1. alpha'-Sr2SiO4 in Pnma, (010) surface, ending in O over Sr2SiO2, from the bulk band edges: HSE surface ionization potential (IP) 6.4 eV
2. V2MoTe6 in No. 12: r2SCAN+rVV10 electric field gradient Vzz at V -4.43 ×10²¹ V/m², (Vxx − Vyy)/Vzz at the V site 0.39, size of the V NMR quadrupolar coupling CQ 5.58 MHz, highest V NQR frequency 1.18 MHz, electric field gradient Vzz at Mo -8.70 ×10²¹ V/m², (Vxx − Vyy)/Vzz at the Mo site 0.67